With r2SCAN meta-GGA, we obtain for CoPTe (Pca21) a closest Co–P contact distance of 2.29 Å and a closest P–Te contact distance of 2.50 Å.